Computed values

When orthorhombic K1 Na1 Se1 (Pnma) is calculated with r2SCAN+rVV10, the unit cell volume is 328.6 Å³ and the number of atoms in the cell is 12.